Simulation summary

According to DFT (LDA), Ag3In5 (space group Pmmm) has a density of electronic states g(E) within roughly 0.2 eV on either side of the Fermi level of 0.359 states/eV per atom.
At the DFT (r2SCAN) level, VTa₃ (space group #123) (at the lattice parameters of VW₃) shows a density of electronic states g(E) within roughly 0.2 eV on either side of the Fermi level of 1.328 states/eV per atom, a mean Fermi velocity ⟨v_F⟩ of 4.961 10⁵ m/s, an unscreened plasma energy averaged over polarisation directions of 9.043 eV, an intraband plasma frequency ω_p (E ∥ ab) of 8.998 eV, a Drude plasma frequency for light polarized along c of 9.131 eV and an orientation-averaged ρλ product of 3.847 10⁻¹⁶ Ω m².
According to HSE06+D3(BJ), VSTe (space group #156) has a density of electronic states g(E) within roughly 0.2 eV on either side of the Fermi level of 0.268 states/eV per atom, a degree of spin polarisation around E_F of 31.99 % and a maximum site-projected spin moment of 1.716 μ_B.
At the TPSS level, TiAg3 (space group Fm-3m) shows a density of electronic states g(E) within roughly 0.2 eV on either side of the Fermi level of 0.932 states/eV per atom and a mean Fermi velocity ⟨v_F⟩ of 3.062 10⁵ m/s.